According to r2SCAN+rVV10, amorphous Zr80Mg12Sr8 oxynitride with 17% N (remark: a learned potential made the glass) has a harmonic heat capacity (100 K) of 0.183 J/(g K), a harmonic heat capacity (150 K) of 0.285 J/(g K), a harmonic heat capacity (200 K) of 0.365 J/(g K), a harmonic heat capacity (250 K) of 0.424 J/(g K), a harmonic heat capacity (300 K) of 0.466 J/(g K) and a harmonic heat capacity (400 K) of 0.518 J/(g K).
According to r2SCAN+rVV10, amorphous Sb36Ge30Te34 (remark: a learned potential made the glass) has a harmonic heat capacity (100 K) of 0.179 J/(g K), a harmonic heat capacity (150 K) of 0.203 J/(g K), a harmonic heat capacity (200 K) of 0.213 J/(g K), a harmonic heat capacity (250 K) of 0.219 J/(g K), a harmonic heat capacity (300 K) of 0.222 J/(g K) and a harmonic heat capacity (400 K) of 0.225 J/(g K).
According to r2SCAN+rVV10, melt-quenched amorphous Se₀.₆₃Ge₀.₂₅Te₀.₁₂ (remark: a learned potential made the glass) has a harmonic heat capacity (100 K) of 0.207 J/(g K), a harmonic heat capacity (150 K) of 0.247 J/(g K), a harmonic heat capacity (200 K) of 0.267 J/(g K), a harmonic heat capacity (250 K) of 0.277 J/(g K), a harmonic heat capacity (300 K) of 0.284 J/(g K) and a harmonic heat capacity (400 K) of 0.290 J/(g K).
According to DFT-r2SCAN, a-W-La (20 at.% La, balance W) (remark: a learned potential made the glass; the alloy has partly unmixed) has a harmonic heat capacity (100 K) of 0.110 J/(g K), a harmonic heat capacity (150 K) of 0.126 J/(g K), a harmonic heat capacity (200 K) of 0.133 J/(g K), a harmonic heat capacity (250 K) of 0.136 J/(g K), a harmonic heat capacity (300 K) of 0.138 J/(g K) and a harmonic heat capacity (400 K) of 0.140 J/(g K).
At the r2SCAN+rVV10 level, melt-quenched amorphous silicon boron aluminum oxynitride (B/(Si+B+Al) = 0.32, Al/(Si+B+Al) = 0.08, N/(N+O) = 0.5) (remark: a learned potential made the glass) shows a harmonic heat capacity (100 K) of 0.218 J/(g K), a harmonic heat capacity (150 K) of 0.376 J/(g K), a harmonic heat capacity (200 K) of 0.520 J/(g K), a harmonic heat capacity (250 K) of 0.646 J/(g K), a harmonic heat capacity (300 K) of 0.754 J/(g K) and a harmonic heat capacity (400 K) of 0.921 J/(g K).
At the r2SCAN+rVV10 level, melt-quenched amorphous Hf₀.₈₂Ta₀.₁₈O₂.₀₉ (remark: a learned potential made the glass) shows a harmonic heat capacity (500 K) of 0.323 J/(g K) and a harmonic heat capacity (600 K) of 0.334 J/(g K).
According to r2SCAN+rVV10, amorphous As30Ge24Te26Se20 (remark: a learned potential made the glass) has a harmonic heat capacity (500 K) of 0.276 J/(g K) and a harmonic heat capacity (600 K) of 0.277 J/(g K).
According to DFT-r2SCAN, melt-quenched amorphous Ta-Si (40 at.% Si, balance Ta) (remark: a learned potential made the glass) has a harmonic heat capacity (500 K) of 0.200 J/(g K) and a harmonic heat capacity (600 K) of 0.203 J/(g K).
At the DFT-r2SCAN level, a-Ca-La (30 at.% La, balance Ca) (remark: a learned potential made the glass; some cells are partly ordered) shows a harmonic heat capacity (500 K) of 0.355 J/(g K) and a harmonic heat capacity (600 K) of 0.356 J/(g K).
At the r2SCAN+rVV10 level, melt-quenched amorphous La₀.₄Sr₀.₃₆Zr₀.₂₄O₁.₄₄ (remark: a learned potential made the glass) shows a harmonic heat capacity (100 K) of 0.193 J/(g K), a harmonic heat capacity (150 K) of 0.273 J/(g K), a harmonic heat capacity (200 K) of 0.327 J/(g K), a harmonic heat capacity (250 K) of 0.363 J/(g K), a harmonic heat capacity (300 K) of 0.387 J/(g K) and a harmonic heat capacity (400 K) of 0.415 J/(g K).
According to r2SCAN+rVV10, melt-quenched amorphous S₀.₃₇Sb₀.₂₉Ge₀.₂₈Si₀.₀₆ (remark: a learned potential made the glass) has a harmonic heat capacity (500 K) of 0.348 J/(g K) and a harmonic heat capacity (600 K) of 0.352 J/(g K).
At the r2SCAN+rVV10 level, melt-quenched amorphous Te₀.₈₂Si₀.₁₂Se₀.₀₆ (remark: a learned potential made the glass) shows a harmonic heat capacity (100 K) of 0.172 J/(g K), a harmonic heat capacity (150 K) of 0.192 J/(g K), a harmonic heat capacity (200 K) of 0.203 J/(g K), a harmonic heat capacity (250 K) of 0.208 J/(g K), a harmonic heat capacity (300 K) of 0.212 J/(g K) and a harmonic heat capacity (400 K) of 0.216 J/(g K).